Computed values

Task: estimate the MEAM (force field) result for TiNi (space group P4/mmm, #123).
Answer: volume of the unit cell (Z = 1) 26.13 Å³

Task: estimate the OFR2 result for Ti4MoAl (space group P4/mmm).
Answer: volume of the unit cell 96.89 Å³, number of formula units Z 1 and volume per atom 16.15 Å³

Task: estimate the PBE+D4 result for CaAl2Si2-type BaCd2As2 (space group P-3m1).
Answer: volume of the conventional unit cell 138.3 Å³, number of formula units Z 1 and volume per atom 27.66 Å³

Q: What does DFT-PBEsol give for CaMg4Ir (space group Pmma, #51)?
A: The unit cell volume is 272.9 Å³ and the number of formula units Z is 2.

Q: What does PBE+SOC give for γ-MoC?
A: The unit cell volume is 20.78 Å³ and the number of formula units Z is 1.

Q: What does DFT-r2SCAN give for Ti3Mo2Au3C4 (space group P63/mmc, #194)?
A: The unit-cell volume (24 atoms) is 302.6 Å³.

Task: estimate the DFT (LDA) result for Cr3Si-type Nb3Pt.
Answer: cell volume 134.6 Å³ and number of formula units Z 2

Q: What does DFT-PBEsol give for β-BeO?
A: The unit cell volume (8 atoms) is 57.19 Å³.

Task: estimate the EAM (force field) result for Au (space group R-3m, #166).
Answer: cell volume V (hexagonal axes) 51.77 Å³, number of atoms in the cell 3 and volume per atom 17.26 Å³

Q: What does DFT-PBEsol give for Pb2BiTaO6 (space group Amm2)?
A: The conventional cell volume (20 atoms) is 332.8 Å³ and the volume per atom is 16.64 Å³.

Task: estimate the HSEsol result for Ir2Pt3P10 (space group P21/c, #14).
Answer: cell volume V (30 atoms) 448.5 Å³

Task: estimate the DFT-PBE result for Hf2SiN4 (space group Cc).
Answer: unit cell volume (28 atoms) 333.9 Å³

Q: What does r2SCAN+U give for GaTiO3 (space group C2)?
A: The unit-cell volume is 205.6 Å³ and the number of atoms in the cell is 20.

Q: What does DFT-PBEsol give for Fe2Nb2O7 (space group C2/m, #12)?
A: The conventional cell volume (Z = 2) is 288.7 Å³ and the volume per atom is 13.12 Å³.

Task: estimate the DFT-PBE result for SmPtSi (space group P63/mmc, #194).
Answer: unit cell volume 126.2 Å³ and number of atoms in the cell 6

Task: estimate the DFT-r2SCAN result for Sc4TaN5 (space group Immm).
Answer: volume of the conventional unit cell (Z = 2) 221.4 Å³ and volume per atom 11.07 Å³